Simulation summary

crystal & space group & theory & result \\
\hline
TlGdBr6 & F222 & r2SCAN+rVV10 & largest atomic moment 6.97 μB; magnetisation 0.00 T; lead of parallel spins over the best other order -1 meV per magnetic atom \\
NaTCM & R-3c & r²SCAN & density 1.68 g/cm³; energy above competing phases 322 meV/atom; cohesive energy 5.60 eV/atom \\
CuVBr4 & P-1 & r2SCAN+U+rVV10 & energy above competing phases 29 meV/atom \\
V2TcRu & Fm-3m & r²SCAN & density 9.27 g/cm³; energy above competing phases 5 meV/atom; cohesive energy 5.86 eV/atom; states at Fermi level 0.82 per eV per atom \\
ordered Sc0.5In0.5N & P3m1 & rev-vdW-DF2 & elastic constant C33 161.2 GPa; elastic constant C44 46.03 GPa; Poisson's ratio (Hill average) 0.343; longitudinal speed of sound in a polycrystal 6.158 km/s; transverse speed of sound in a polycrystal 3.012 km/s; elastic Debye temperature 406.7 K \\
CdHgSSe & R3m & PBE+D3 & volume 27.4 Å³/atom \\
HfMoSi & P3m1 & GGA-PBE & volume 17.9 Å³/atom \\
cadmium carbodiimide & R-3m & r2SCANh & theoretical least direct gap 3.52 eV; density 4.81 g/cm³; energy above competing phases -11 meV/atom \\